Calculated properties

LiU3O8 (Amm2) (at 300 K) was studied in r2SCAN+U, where its κ<sub>lat</sub> (a axis) equals 10 W m⁻¹ K⁻¹, its phonon thermal conductivity along b equals 3.6 W m⁻¹ K⁻¹ and its c-axis lattice thermal conductivity equals 4.0 W m⁻¹ K⁻¹.

Ta5Nb3N6 (C2/m) was studied in r²SCAN, where its density of states within about 0.4 eV of the Fermi energy equals 0.327 states/eV per atom, its Hill shear modulus equals 167.6 GPa, its isotropic Young's modulus in the Voigt–Reuss–Hill (VRH) scheme equals 427.9 GPa, its Hill-averaged Poisson ratio equals 0.276, its polycrystalline longitudinal elastic wave velocity v<sub>l</sub> equals 6.524 km s⁻¹ and its transverse wave speed c<sub>T</sub> in a polycrystalline solid equals 3.627 km s⁻¹.

Within r²SCAN, ScIrCuSi<sub>2</sub> (I-4m2, #119) (remark: metallic, and in good metals electrons carry most of the heat) is found to have a K/G of 2.91, a longitudinal sound velocity of 5.45 km s⁻¹, a transverse elastic wave velocity v<sub>t</sub> of 2.65 km s⁻¹, a mean sound speed of 2.97 km s⁻¹, a T<sub>D</sub> of 358 K and a κ<sub>L</sub>,min of 0.98 W m⁻¹ K⁻¹.

SrCa<sub>2</sub>WN<sub>4</sub> (Pmn2<sub>1</sub>, #31) was studied in r²SCAN, where its strongest infrared line wavenumber equals 682 1/cm, its IR intensity of the most intense mode equals 2069 km/mol, its total infrared intensity equals 7663 km/mol and its highest longitudinal-optic (LO) polar mode frequency equals 894 1/cm.